Calculated properties

Ca2Ge3O8 [C2/m] | SevenNet-l3i5 (machine-learned potential) | lowest optical-branch frequency at the BZ center (negative for an imaginary mode) 125.6 cm-1
Ba6GaGe2 [Immm] | r2SCAN | average Bader volume of Ba 37.5 Å^3 | average Bader volume of Ga 59.5 Å^3 | average Bader volume of Ge 42.8 Å^3
HfS3(001)/AlInN2(010) [wurtzite (10-10)] junction | r2SCAN+rVV10 with HSE06 band edges | valence band offset ΔE_v (positive if lower in AlInN2) -0.57 eV | conduction band offset ΔE_c (positive if lower in AlInN2) -1.14 eV
BaSr2CoO5 [I4/mcm] | r2SCAN+U | r.m.s. amplitude of thermal vibration of Ba along the c-axis at T = 298 K 0.094 Å | rms displacement of Ba perpendicular to c at 298 K 0.085 Å | r.m.s. amplitude of thermal vibration of Sr along the c-axis at T = 298 K 0.081 Å | rms displacement of Sr perpendicular to c at 298 K 0.081 Å | r.m.s. amplitude of thermal vibration of Co along the c-axis at T = 298 K 0.063 Å | rms displacement of Co perpendicular to c at 298 K 0.073 Å
NbWV4 [F-43m] | HSE06 (remark: without LO-TO splitting) | highest-frequency Γ mode without LO–TO splitting 414 cm-1
BaRh2Si2 [P21/c], Rh and Si on each other's sites, charge: 0 | r2SCAN | close anti-site pair energy 3.42 eV
Te2SO7 [Pmn21], O self-interstitial | r2SCAN+rVV10 with HSE06 band edges (remark: further charges may be stable) | donor level (+/0) above E_v 1.28 eV | donor level (+/0) below E_c 3.68 eV | transition level (0/2-) above E_v 1.86 eV | transition level (0/2-) below E_c 3.10 eV
La2GeN [Cmcm] | r2SCAN | orbital-resolved DOS at E_F for La 5d (eV⁻¹ per La atom) 0.80 | orbital-resolved DOS at E_F for La 4f (eV⁻¹ per La atom) 0.055 | orbital-resolved DOS at E_F for Ge 4s (eV⁻¹ per Ge atom) 0.006 | orbital-resolved DOS at E_F for Ge 4p (eV⁻¹ per Ge atom) 0.14 | orbital-resolved DOS at E_F for N 2p (eV⁻¹ per N atom) 0.039